DFT results

We ran r2SCAN meta-GGA on TiTa<sub>2</sub>O<sub>7</sub> (No. 8) and found that its volume of the unit cell is 799.2 Å³ and its number of atoms in the cell is 60. We ran optB88-vdW on HfRu<sub>2</sub>In (No. 123) and found that its unit cell volume (Z = 1) is 67.62 Å³. We ran LAK on SbTeI (C2/m) and found that its conventional cell volume is 480.8 Å³, its number of atoms in the cell is 12 and its volume per atom is 40.07 Å³. We ran PET-OMAD-S (machine-learned potential) on W<sub>2</sub>MoO<sub>9</sub> (No. 65) and found that its volume of the unit cell is 360.3 Å³ and its number of formula units Z is 2. When Sc2Mn2CSi2 (I4/mmm) is calculated with PET-OMat-S (machine-learned potential), the unit cell volume (Z = 2) is 195.6 Å³ and the volume per atom is 13.97 Å³. When Te<sub>2</sub>Cl (No. 12) is calculated with HSEsol, the unit-cell volume is 762.7 Å³, the number of formula units Z is 8 and the volume per atom is 31.78 Å³. We ran PBE+U on Ba<sub>6</sub>V<sub>5</sub>PtO<sub>18</sub> (No. 1) and found that its unit cell volume is 406.2 Å³, its number of atoms in the cell is 30 and its volume per atom is 13.54 Å³. When Sc<sub>2</sub>O<sub>3</sub> (No. 164) is calculated with LDA+U, the unit-cell volume is 52.71 Å³ and the number of formula units Z is 1. When GaGeSb (No. 166) is calculated with GGA-PBEsol, the conventional cell volume (hexagonal axes) is 480.4 Å³, the number of formula units Z is 6 and the volume per atom is 26.69 Å³. We ran PET-MAD-S 1.6 (machine-learned potential) on FrKLaAgCl<sub>6</sub> (No. 216) and found that its cell volume is 1301 Å³, its number of formula units Z is 4 and its volume per atom is 32.52 Å³. We ran r2SCAN meta-GGA on Au3Ag2In2Si3 (Pm) and found that its conventional cell volume is 192.0 Å³ and its number of formula units Z is 1. When BaSrCaLaTe<sub>4</sub> (No. 10) is calculated with r2SCAN+SOC, the cell volume V is 292.7 Å³ and the number of formula units Z is 1.